{"compound": "CaAu7In2Si2", "space_group": "C2/m", "method": "DFT (r2SCAN)", "NN Au–Si separation [Å]": 2.38, "NN Au–In separation [Å]": 2.66, "NN Ca–Au separation [Å]": 3.24}
{"compound": "Y4IrPd2", "space_group": "R-3m", "method": "DFT (r2SCAN)", "ε2^inter(0.5 eV)": 48, "ε2^inter(0.75 eV)": 58, "ε2^inter(1 eV)": 40, "ε2^inter(1.25 eV)": 25, "ε2^inter(1.5 eV)": 15, "ε2^inter(2 eV)": 12}
{"compound": "rhenium trichloride", "space_group": "R-3m", "method": "r2SCAN+rVV10", "specific heat at constant volume at 298 K [kJ/(kg K)]": 0.309}
{"compound": "Hf-W-Co compound Hf9W4Co", "space_group": "P6_3/mmc", "method": "DFT (r2SCAN)", "elastic stiffness C11 [GPa]": 228, "elastic stiffness C12 [GPa]": 110, "elastic stiffness C13 [GPa]": 114, "elastic stiffness C33 [GPa]": 254, "elastic stiffness C44 [GPa]": 60.3}
{"compound": "Ba2TlSbO6", "space_group": "I4/m", "system": "P = 12 GPa", "method": "HSE12s+SOC", "lowest optical phonon frequency at Γ (imaginary shown as negative) [cm^-1]": 57.00}
{"compound": "KSbP2Se6", "space_group": "P2_1", "method": "r2SCAN and r2SCAN+rVV10", "static dielectric constant κ": 12}
{"compound": "Y-Au-Ga compound Y3Au4Ga2", "space_group": "C2/m", "method": "DFT (r2SCAN)", "EFG tensor eigenvalue Vzz for Ga [×10²¹ V/m²]": 11.4, "gallium electric field gradient (EFG) asymmetry parameter": 0.20, "Ga quadrupolar coupling magnitude [MHz]": 47.3, "highest-frequency Ga NQR line [MHz]": 23.8}
{"compound": "BaBe(PO4)F", "space_group": "Cc", "method": "DFT (r2SCAN)", "remark": "signs depend on the cell's orientation", "lattice contribution to the linear electro-optic coefficient r33 [pm/V]": -2.12, "lattice contribution to the linear electro-optic coefficient r53 [pm/V]": 1.38, "lattice contribution to the linear electro-optic coefficient r23 [pm/V]": 1.49, "lattice contribution to the linear electro-optic coefficient r62 [pm/V]": -1.07, "lattice contribution to the linear electro-optic coefficient r21 [pm/V]": -0.80, "lattice contribution to the linear electro-optic coefficient r31 [pm/V]": 0.97}
{"compound": "Ba3MgGe2", "space_group": "Ibam", "system": "at 300 K", "method": "DFT (r2SCAN)", "lattice contribution to the thermal conductivity [W/m·K]": 1.2, "isotopically pure lattice thermal conductivity [W/m·K]": 1.2, "phonon thermal conductivity κph in grains of size 100 nm [W/m·K]": 0.83, "phonon thermal diffusivity Dph [mm²/s]": 1.0, "volumetric heat capacity at constant volume [MJ/(m³ K)]": 1.15, "anharmonic phonon line width in % of frequency (heat-capacity-weighted average)": 2.9}
{"compound": "barium nickel indium oxide (BaNiInO4)", "space_group": "Pnma", "method": "r2SCAN+U", "formation energy from the elements [eV/atom]": -1.9}
{"compound": "PdC10N2H10Cl2", "space_group": "P-1", "method": "r2SCAN+rVV10", "distance to the convex hull [meV/atom]": 235, "energy of cohesion [eV/atom]": 4.81, "crystallographic density Dx [g/cc]": 2.05}
{"compound": "lanthanum iridium telluride (La4IrTe3)", "space_group": "P2/c", "method": "r2SCAN+rVV10", "D(EF) [per eV per atom]": 0.55}
{"compound": "CoPdSb2", "space_group": "P-3m1", "system": "(10-10) surface, 17.1 Å film", "method": "rMS-RPBEl", "work function Φ [eV]": 4.5}
{"compound": "GaSb/In0.0625Al0.8125Ga0.125Sb, coherently strained to (001)-oriented GaSb", "method": "HSE06 with spin–orbit coupling", "CBO (In0.0625Al0.8125Ga0.125Sb − GaSb) [eV]": 0.416, "VBO (GaSb − In0.0625Al0.8125Ga0.125Sb) [eV]": 0.335, "calculated Eg(GaSb) [eV]": 0.589, "calculated Eg(In0.0625Al0.8125Ga0.125Sb) [eV]": 1.340}
{"compound": "Mg-Au-Zn compound Mg3Au4Zn", "space_group": "P4/mmm", "method": "PET-OMAD-S (machine-learned potential)", "compression modulus [GPa]": 94}
{"compound": "P-4m2 AlInAs2(100) [zincblende (110)]/F-43m CuI(110) heterointerface", "method": "r2SCAN+rVV10 with dielectric-dependent hybrid r2SCAN band edges", "remark": "not checked against measurements", "VBO (AlInAs2 − CuI) [eV]": 0.30, "CBO (AlInAs2 − CuI) [eV]": -1.05}
{"compound": "TiAsS", "space_group": "Immm", "method": "DFT (r2SCAN)", "shear modulus G [GPa]": 76.3, "Young's modulus [GPa]": 186, "Poisson coefficient": 0.22, "crystallographic density Dx [g/cc]": 5.09, "modulus of hydrostatic compression [GPa]": 108, "A^U": 0.47}
{"compound": "yttrium aluminum nitride (YAl3N4)", "space_group": "Cm", "method": "DFT (r2SCAN)", "Fröhlich effective mass for holes [m_0]": 4.3, "Frohlich mass (electron) [m_0]": 0.29}
{"compound": "MgHgZn2Te4", "space_group": "P3m1", "system": "-2% biaxial strain in the (0001) plane", "method": "hybrid DFT (HSE06)", "lowest optical phonon frequency at Γ (imaginary shown as negative) [cm^-1]": 25.33}
{"compound": "sodium gallium germanide (NaGaGe)", "space_group": "P6_3/mmc", "method": "DFT (r2SCAN)", "m* of holes parallel to the (001) plane [m_0]": 0.25, "hole effective mass along the c axis [m_0]": 1.4}
{"compound": "Ti8In4BN3", "space_group": "P-3m1", "method": "DFT (r2SCAN)", "NN Ti–N separation [Å]": 2.10, "NN Ti–B separation [Å]": 2.16, "NN Ti–In separation [Å]": 2.98}
{"compound": "Hf-V-Fe compound Hf4VFe5", "space_group": "P4/mmm", "method": "DFT (r2SCAN)", "PDOS(EF) of hafnium 5d orbitals per eV per atom of Hf": 0.24, "PDOS(EF) of vanadium 3d orbitals per eV per atom of V": 0.43, "PDOS(EF) of iron 3d orbitals per eV per atom of Fe": 0.54}
{"compound": "C2Cl4N3P", "space_group": "Cmcm", "system": "P = 1.5 GPa", "method": "MS0", "calculated energy gap [eV]": 4.0}
{"compound": "lanthanum gold tin germanide (La2Au2SnGe)", "space_group": "P3m1", "method": "DFT (r2SCAN)", "volume-specific absorption cross-section σ_abs/V of a small sphere in H₂O (400–700 nm) [μm²/μm³]": 17, "volume-specific absorption cross-section σ_abs/V of a small sphere in H₂O (700–1350 nm) [μm²/μm³]": 2.6}